PBEsol gives InGaSTe [Pm] a unit cell volume of 206.3 Å³ and a number of formula units Z of 2.
PBEsol gives RbAg2Se2 [P4/mmm] a volume of the unit cell (10 atoms) of 247.6 Å³.
rVV10 predicts that WMo₃Te₈ [Imm2] has a unit cell volume of 638.3 Å³ and a number of formula units Z of 2.
PBE predicts that Ag₁₁CuSn₄ [Pm] has a unit cell volume of 304.6 Å³ and a number of atoms in the cell of 16.
PBE+D3(BJ) gives strontium dihydride (SrH₂) [Fm-3m] a unit cell volume (Z = 4) of 196.7 Å³.
r2SCAN predicts that CuVF₆ [P-1] has a unit cell volume of 96.64 Å³, a number of formula units Z of 1 and a volume per atom of 12.08 Å³.
r2SCAN gives SrInAsO [R3m] a unit cell volume (hexagonal axes, 12 atoms) of 282.2 Å³ and a volume per atom of 23.52 Å³.
PBEsol predicts that CsKNa2S2 [P4mm] has a conventional cell volume of 165.8 Å³ and a number of formula units Z of 1.
LDA predicts that ScGaN₂ [P3m1] has a unit cell volume of 50.03 Å³, a number of formula units Z of 1 and a volume per atom of 12.51 Å³.
r2SCAN predicts that KAlSe₂ [I-42d] has a unit-cell volume of 459.0 Å³ and a number of formula units Z of 4.
optB88-vdW predicts that alpha-lead difluoride has a unit-cell volume of 194.1 Å³ and a number of atoms in the cell of 12.
HSE06 predicts that Ag₂In₂Se₃S [Pm] has a conventional cell volume of 222.5 Å³, a number of formula units Z of 1 and a volume per atom of 27.82 Å³.